DFT results

formula & symmetry & method & bulk modulus divided by modulus of rigidity & P-wave velocity VP [km s⁻¹] & shear-wave speed cs [km s⁻¹] & mean sound velocity vm [km s⁻¹] & Debye temperature TD [K] & minimum phonon thermal conductivity [W m-1 K-1] \\
\hline
AgMn2InSe4 & I-42m, no. 121 & r2SCAN+rVV10 & 4.15 & 3.71 & 1.59 & 1.79 & 180 & 0.44 \\